Calculations on silver aluminum selenide in P4$_2$/m with r2SCAN+rVV10 yield a phonon contribution to the Helmholtz free energy (T = 50 K) of 29 meV per atom, a phonon contribution to the Helmholtz free energy (T = 100 K) of 22 meV per atom, a phonon contribution to the Helmholtz free energy (T = 200 K) of -4 meV per atom, a phonon contribution to the Helmholtz free energy (T = 298 K) of -41 meV per atom, a phonon contribution to the Helmholtz free energy (T = 600 K) of -195 meV per atom and a phonon contribution to the Helmholtz free energy (T = 1000 K) of -459 meV per atom.
Calculations on Na$_3$MoH$_8$ in I$\bar{4}$2m with r2SCAN meta-GGA yield an n-type DOS effective mass of 6.8 m_e, an effective DOS N$_c$ (T = 300 K) of 4.4e+20 cm⁻³, an energy separation to the next conduction band of the same spin of 1.74 eV, an effective mass of holes of 18 m_e, a density-of-states mass m$_d$* for holes of 12 m_e and a valence-band effective DOS at 300 K of 1e+21 cm⁻³.
Calculations on SnCd3SeTe3 in Amm2 with DFT-LDA yield a computed bandgap energy of 0.00 eV.
With r2SCAN meta-GGA, we obtain for ErCu4Au in F-43m, no. 216 a compression modulus of 136 GPa.
Calculations on non-crystalline S$_{0.362}$As$_{0.3}$Ge$_{0.19}$Se$_{0.148}$ with a learned potential yield a mass density ρ$_m$ of 3.469 g/cm3, an atomic density of 35.072 atoms/nm³ and an average coordination number of 2.686.
With DFT (PBEsol), we obtain for a two-dimensional (2D) nanosheet of copper(II) chloride (uniaxial ΔL/L$_0$ = -2.4% along the in-plane direction orthogonal to a shortest lattice vector) an ionisation energy of 6.43 eV.
Calculations on a gallium atom occupying a boron lattice site in ytterbium borate in R$\bar{3}$c (substituted fraction x = 1/8) with HSE06 hybrid DFT (remark: doubtful: it includes the strain energy of another functional's geometry) yield an energy of substitution of 3.25 eV.
With r2SCAN+rVV10, we obtain for Ba$_2$GeTe$_5$ in Cm an electron effective mass of 0.34 m_e.
With r2SCAN meta-GGA, we obtain for MgGa$_3$Al$_2$ in Cmmm a main component V$_{zz}$ of the EFG tensor at Mg of -0.14 ×10²¹ V/m², a magnesium electric field gradient (EFG) asymmetry parameter of 0.92, a magnitude of the Mg quadrupole coupling constant of 0.687 MHz, a highest Mg NQR frequency of 0.184 MHz, a main component V$_{zz}$ of the EFG tensor at Al of -0.29 ×10²¹ V/m² and an aluminum electric field gradient (EFG) asymmetry parameter of 0.97.
Calculations on Na$_2$LiMnBr$_6$ in P1 with r2SCAN+U+rVV10 yield an E above hull of 70 meV per atom and a D$_{calc}$ of 3.72 g/cm3.
With r2SCAN meta-GGA, we obtain for Ag$_3$Zn$_2$Ga$_6$ in R$\bar{3}$m an interband ε$_2$ at 3 eV of 9.2 and an interband ε$_2$ at 5 eV of 2.9.
Calculations on Ba$_2$NiTaO$_6$ in Fm$\bar{3}$m with r2SCAN+U yield a volume-normalised absorption cross-section of a small spherical particle in water over 400–700 nm of 3.5 μm²/μm³ and a volume-normalised absorption cross-section of a small spherical particle in water over 700–1350 nm of 29 μm²/μm³.
With r2SCAN+rVV10, we obtain for the Au(111)/BiTaO$_4$(100) interface, lattice match 2 (remark: this method failed a lab check: work of separation) an ideal work of separation of 0.647 J m⁻².
Calculations on HfRh$_5$In$_4$ in P4/mmm with r2SCAN meta-GGA yield an interband ε$_2$ at 0.5 eV of 41, an interband ε$_2$ at 0.75 eV of 37, an interband ε$_2$ at 1 eV of 28, an interband ε$_2$ at 1.25 eV of 21, an interband ε$_2$ at 1.5 eV of 17 and an interband ε$_2$ at 2 eV of 15.
Calculations on sodium hydroxide in P2$_1$/m with r2SCAN+rVV10 yield a first-order pressure coefficient of the electronic gap of 187 meV/GPa, a computed ∂E$_g$/∂(ln V) of -5.74 eV, a computed slope of the minimum direct gap vs. ln(V/V$_0$) of -5.74 eV and a bulk modulus of elasticity of 30.6 GPa.
Calculations on CaNi4O8 in R-3m with r2SCAN+U yield a D$_{calc}$ of 4.32 g/cm3 and an energy relative to the most stable decomposition products of 24 meV per atom.
Calculations on copper tantalum telluride in Fmm2 with r2SCAN meta-GGA yield an elastic shear modulus of 22 GPa and a Young's modulus of 55 GPa.
With r2SCAN meta-GGA, we obtain for AgBiCr$_2$O$_8$ in P$\bar{3}$m1 a main component V$_{zz}$ of the EFG tensor at Cr of -0.43 ×10²¹ V/m², a chromium electric field gradient (EFG) asymmetry parameter of 0.00, a magnitude of the Cr quadrupole coupling constant of 1.56 MHz and a highest Cr NQR frequency of 0.778 MHz.
Calculations on Ag$_5$Br$_2$Cl$_4$ in R$\bar{3}$m with rev-vdW-DF2 yield a magnetic moment of 0.00 μ_B/atom.
With HSE06 hybrid DFT, we obtain for K$_3$Ti$_2$TaO$_8$ in P$\bar{3}$m1 a computed bandgap energy of 4.57 eV.
With r2SCAN+U, we obtain for BaSr$_3$Co$_4$O$_{12}$ in P1 a ΔE to next VB (same spin) of 0.01 eV.
Calculations on Mg$_{15}$Ti$_2$O$_{14}$NF$_4$ in P$\bar{3}$m1 with r2SCAN meta-GGA yield a minimum plasma energy over polarizations of 0.00 eV, a ratio of the second-largest to the largest principal plasma energy of 1, a solar absorptance of a flat surface of 79 %, a LSPR quality factor −ε′/ε″ (λ = 555 nm) of 0.00 and a reflectance at 555 nm of 8 %.
With HSE06 hybrid DFT, we obtain for NaLiThS$_3$ in P2$_1$/m a computed smallest direct gap of 3.28 eV, a computed band gap including spin-orbit coupling of 3.27 eV and a computed spin-orbit-corrected direct band-gap energy of 3.27 eV.
With r2SCAN meta-GGA, we obtain for Ba$_2$YZrO$_6$ in C2/m (under 5 GPa pressure) a computed bandgap energy of 0.00 eV.
With r2SCAN+rVV10, we obtain for RbCrSnS$_4$ in Pm an E above hull of 0.0 meV per atom, an energy of cohesion of 3.92 eV atom⁻¹, a D$_{calc}$ of 3.60 g/cm3 and a DFT+SOC formation energy of -1.007 eV atom⁻¹.
With r2SCAN+rVV10 with HSE06 band edges, we obtain for P-3m1 SrMg2Bi2(0001) on P4/nmm LaCuOS(101) an E$_v$(film) - E$_v$(substrate) of 2.08 eV and an E$_c$(film) - E$_c$(substrate) of -0.21 eV.
With HSE06 hybrid DFT, we obtain for a palladium atom occupying a silicon lattice site in ditantalum silicide in I4/mcm (substituted fraction x = 1/8) an energy of substitution of 1.25 eV.
With r2SCAN meta-GGA, we obtain for AgLaTe$_2$ in R$\bar{3}$m an average high-frequency dielectric constant of 9.470 and a long-wavelength refractive index n$_∞$ averaged over polarisation directions of 3.077.
Calculations on Rb$_2$CaPaTe$_4$ in P2/m with r2SCAN+rVV10 yield an E above hull of 0.0 meV per atom, an energy of cohesion of 4.03 eV atom⁻¹, a D$_{calc}$ of 5.17 g/cm3 and a DFT+SOC formation energy of -1.426 eV atom⁻¹.
With r2SCAN+U, we obtain for SnVO(PO$_4$) in P$\bar{1}$ a computed smallest direct gap of 1.17 eV.
With r2SCANh, we obtain for K2NaLiZn2Te4 in C222 (remark: doubtful: it includes the strain energy of another functional's geometry) a ΔE$_{mix}$ vs. I$\bar{4}$m2 KLiZnTe$_2$ and I$\bar{4}$m2 KNaZnTe$_2$ of -0.359 meV per atom.
With r2SCAN+rVV10, we obtain for orthorhombic ammonia borane a magnitude of the B quadrupole coupling constant of 1.40 MHz and a highest B NQR frequency of 0.702 MHz.